Simulation summary

NbAl2O5 (space group P-1) was studied in r2SCAN+rVV10, where its volume of the conventional unit cell (Z = 8) equals 688.6 Å³.
Within SevenNet-0 (machine-learned potential), InBiTeSe (space group R3m) (remark: doubtful: it relaxed to a cell whose proportions differ from the given one's by over 8%) is found to have a unit cell volume (hexagonal axes, Z = 3) of 397.4 Å³.
Within HSE06+D3, PbPo (space group Fm-3m) is found to have a volume of the conventional unit cell (Z = 4) of 275.2 Å³.
AgCuB2S4 (space group I-4) was studied in r2SCAN, where its volume of the unit cell equals 242.4 Å³ and its number of atoms in the cell equals 16.
Within optB86b-vdW, Ta2Se (space group P4/nmm) is found to have a unit-cell volume (6 atoms) of 113.2 Å³ and a volume per atom of 18.87 Å³.
CeAsS (space group Pnma) was studied in r2SCAN, where its cell volume V equals 276.4 Å³, its number of atoms in the cell equals 12 and its volume per atom equals 23.03 Å³.
B2 MgSc (space group Pm-3m) was studied in PBE, where its conventional cell volume equals 46.49 Å³ and its number of atoms in the cell equals 2.
SnVS4 (space group P3m1) was studied in MACE-MPA-0+D3(BJ) (machine-learned potential), where its unit cell volume equals 118.0 Å³, its number of formula units Z equals 1 and its volume per atom equals 19.67 Å³.
AlCu2Ru (space group Pmmm) was studied in PET-OMAD-S (machine-learned potential), where its volume of the unit cell (Z = 1) equals 49.55 Å³.
Cs2BaSi4 (space group Ima2) was studied in PET-OMat-S (machine-learned potential), where its cell volume equals 2014 Å³ and its number of formula units Z equals 8.
Ba2In2Se5 (space group Pbca) was studied in B3LYP, where its unit cell volume (Z = 8) equals 2434 Å³.
CsTlI3 (space group Pm-3m) was studied in SevenNet-0 (machine-learned potential), where its cell volume V equals 246.9 Å³, its number of formula units Z equals 1 and its volume per atom equals 49.39 Å³.
Within PBE+D3(BJ), Sb4S3Te2Se (space group Pm) is found to have a unit cell volume of 539.2 Å³ and a number of atoms in the cell of 20.
Within r2SCAN, Co3CdS4 (space group P-43m) is found to have a unit cell volume (8 atoms) of 158.2 Å³.
Within r2SCAN+rVV10, V2Ti (space group I4/mmm) is found to have a cell volume V (6 atoms) of 91.38 Å³.
BiLaSr (space group I4/mmm) was studied in PBE, where its volume of the conventional unit cell (Z = 4) equals 443.5 Å³ and its volume per atom equals 36.96 Å³.